Computed values

RbF (100) [Fm-3m]/MgH2 (100) [P42/mnm]; r2SCAN+rVV10; work of interfacial separation 0.32 J m⁻²; shortest nearest-neighbour distance across the interface 1.92 angstrom; interface dipole potential step ΔV -3.08 eV
Al2BaGeS6 in P1; HSE; magnetic moment 0.00 μ_B/atom
Sn3Na2K2S8 in C2/c; r2SCAN+rVV10; K-site Vzz 1.66 ×10²¹ V/m²; K-site field-gradient asymmetry parameter 0.87; K NQCC (absolute value) 2.42 MHz; maximum potassium nuclear quadrupole resonance (NQR) frequency 1.35 MHz; Na-site Vzz 1.30 ×10²¹ V/m²; Na-site field-gradient asymmetry parameter 0.17
Ba2CdAs2 in Cmc21; r2SCAN+rVV10 and r2SCAN (remark: signs depend on the cell's orientation); piezo coefficient d15 -2.4 pC/N; piezo coefficient d24 -19.1 pC/N; piezo coefficient d31 -1.4 pC/N; piezo coefficient d32 -14.5 pC/N; piezo coefficient d33 17.7 pC/N
PtRh2Mo in Pmm2, +0.75% uniaxial deformation along [010]; r²SCAN; lattice constant a 2.749 angstrom; length of lattice vector b 4.406 angstrom; c 4.805 angstrom; calculated density 14.17 g/cm3; average nearest-neighbor distance 2.694 angstrom; distance from molybdenum to the closest atom in its first coordination shell 2.682 angstrom
VMg2SrF8 in Cmmm; r2SCAN+U and HSE06; ion-clamped dielectric constant 2.06; ionic permittivity 5.01; index of refraction 1.44; refractive index anisotropy (Δn) 0.042; reflectivity below the band gap 0.032; optical polarizability 9.86 Å³ per formula unit
BiAgSr in P63/mmc; GGA-PBEsol; bulk modulus B 42 GPa
P63/mmc MnTe(11-20) on F-43m BeS(110), fit 2; r2SCAN+rVV10 with HSE06 band edges; valence-band edge of MnTe above that of BeS 2.00 eV; conduction-band edge of MnTe above that of BeS -1.02 eV
CuKTe, (11-20) surface slab, thickness: approx. 11 Å, indexing: ordered cell, substitution: Cs for outermost K; vdW-DF-cx; conduction band minimum below the vacuum level 2.22 eV
GaZn3La2Ge4 in P-4m2; r²SCAN; La-site Vzz 0.61 ×10²¹ V/m²; La-site field-gradient asymmetry parameter 0.69; La NQCC (absolute value) 3.02 MHz; maximum lanthanum nuclear quadrupole resonance (NQR) frequency 0.614 MHz; Ga-site Vzz -6.32 ×10²¹ V/m²; Ga-site field-gradient asymmetry parameter 0.00
K2Au in P6/mmm; AM05; frequency of the lowest Γ-point optical mode (negative values denote imaginary frequencies) -61.05 1/cm
YNa3Br6 in P21/c; r2SCAN+rVV10; E_above_hull 7 meV per atom; cohesive energy Ec 3.59 eV/atom; calculated density 3.70 g/cm3
InGaN2 (100) [Pmc21] [wurtzite (11-20)]/Sr3P4 (110) [Fdd2]; r2SCAN+rVV10; work of interfacial separation 1.40 J m⁻²; shortest nearest-neighbour distance across the interface 1.76 angstrom; interface dipole potential step ΔV 1.02 eV
TaLaSr2N4 in Pmn21; r²SCAN; ion-clamped dielectric constant 5.32; ionic permittivity 7.87; index of refraction 2.31; refractive index anisotropy (Δn) 0.133; reflectivity below the band gap 0.156; optical polarizability 22.0 Å³ per formula unit
BiIn2Ba5(112) in I4/mcm, top layer 2 Ba, then Ba; r²SCAN; workfunction 2.19 eV
PrCsS2 in R-3m, Ba atom occupying a Cs lattice site (BaCs); HSE (remark: further charges may be stable; 4f levels left out); ε(+/0) − Ev 2.96 eV; Ec − ε(+/0) 0.04 eV
Mg2TeSe in P4/mmm; r2SCAN+rVV10; median of the energy distribution of optical transitions 5.511 eV; mixing enthalpy with respect to Fm-3m MgSe and Fm-3m MgTe 59.08 meV per atom
SnPt2LaSi in P4/nmm; r²SCAN; shear modulus 40.1 GPa; Young's modulus E 109 GPa; Poisson ratio 0.36; calculated density 11 g/cm3; bulk modulus of elasticity 131 GPa; elastic anisotropy index Aᵁ 0.76
InxAl1−xP (x = 0.6875)/InxAl1−xAs (x = 0.25) heterojunction, (001) orientation, at the in-plane lattice constant of GaAs; HSE06 + spin-orbit coupling; conduction-band edge of In0.25Al0.75As above that of In0.6875Al0.3125P -0.080 eV; valence-band edge of In0.6875Al0.3125P above that of In0.25Al0.75As -0.266 eV; calculated band gap of In0.6875Al0.3125P 2.137 eV; calculated band gap of In0.25Al0.75As 1.791 eV
ZrPt2Cu in I4/mmm, on the lattice of TiPt2Cu; vdW-DF3-opt2; mean density of states in a window of roughly ±0.2 eV centred on EF 0.346 states/eV per atom; ⟨vF⟩ 5.968 10⁵ m/s
MgScGe2 in P4/mmm; r²SCAN; 450 nm reflectance 58 %; 550 nm reflectance 63 %; 633 nm reflectance 66 %; 650 nm reflectance 67 %
FeY2C4(010) in Ibam, top layer Y, then C; r²SCAN; workfunction 2.27 eV
LuNi5 in P6/mmm; r²SCAN; density of states at the Fermi level 0.72 per eV per atom
CS14 in R-3m, under 1.5 GPa; HSE06+D3(BJ); frequency of the lowest Γ-point optical mode (negative values denote imaginary frequencies) 37.37 1/cm
IrCa6Sb2 in P-62m, 121Sb Mössbauer spectrum; r2SCAN+rVV10; Sb Mössbauer shift δ (w.r.t. InSb) 1.44 mm/s
LaB2O4Cl in P-1; HSE; calculated smallest direct gap 6.66 eV
PbHgSr(0001) in P63mc, top layer Sr, then Pb; r²SCAN; workfunction 2.20 eV
Nb4N5 in I4/m, -0.75% uniaxial deformation along [100]; r²SCAN; frequency of the lowest Γ-point optical mode (negative values denote imaginary frequencies) 130.8 1/cm
Ga5Au2Ca in Immm; r²SCAN; ε2^inter(3 eV) 15; ε2^inter(5 eV) 4.1
AlInIr2Zr2 in P-6m2; PET-OMAD-S (machine-learned potential); Hill shear modulus 32.47 GPa; Young's modulus (Voigt–Reuss–Hill average) 91.27 GPa; C11 257.7 GPa; C12 176.6 GPa; C13 115.6 GPa; C33 176.9 GPa
Ga8Rh3Tm3 in Immm; r²SCAN; mean Tm Bader volume 15.6 Å³; mean Rh Bader volume 19.2 Å³; mean Ga Bader volume 17.4 Å³
4H-SiC–Si0.7B0.3O0.41N0.96 interface; r2SCAN with hybrid band edges (remark: a learned potential made the glass); valence-band offset ΔEv (barrier for holes) 0.428 eV